Calculated properties

crystal & symmetry & functional & result \\
\hline
ZnCN2 & I-42d, tetragonal & r²SCAN & Zn root mean square displacement (1D RMSD) at 0 K 0.046 Å; C root mean square displacement (1D RMSD) at 0 K 0.059 Å; N root mean square displacement (1D RMSD) at 0 K 0.064 Å \\
Ba2ScIrO6 & Fm-3m, cubic & r²SCAN & Ba root mean square displacement (1D RMSD) at 0 K 0.035 Å; Sc root mean square displacement (1D RMSD) at 0 K 0.040 Å; Ir root mean square displacement (1D RMSD) at 0 K 0.024 Å; O root mean square displacement (1D RMSD) at 0 K 0.057 Å \\
Sr6CuRu2O12 & C2/m & r²SCAN & Sr root mean square displacement (1D RMSD) at 0 K 0.041 Å; Cu root mean square displacement (1D RMSD) at 0 K 0.038 Å; Ru root mean square displacement (1D RMSD) at 0 K 0.030 Å; O root mean square displacement (1D RMSD) at 0 K 0.062 Å \\
CuHPO4 & R-3, rhombohedral & r²SCAN & Cu root mean square displacement (1D RMSD) at 0 K 0.042 Å; H root mean square displacement (1D RMSD) at 0 K 0.136 Å; P root mean square displacement (1D RMSD) at 0 K 0.041 Å; O root mean square displacement (1D RMSD) at 0 K 0.060 Å \\
InAl2As3 & Cc & r2SCAN+rVV10 & In root mean square displacement (1D RMSD) at 0 K 0.041 Å; Al root mean square displacement (1D RMSD) at 0 K 0.052 Å; As root mean square displacement (1D RMSD) at 0 K 0.041 Å \\
Nd3Au3Sb4 & I-43d & r2SCAN+rVV10 & Nd root mean square displacement (1D RMSD) at 0 K 0.036 Å; Au root mean square displacement (1D RMSD) at 0 K 0.035 Å; Sb root mean square displacement (1D RMSD) at 0 K 0.036 Å \\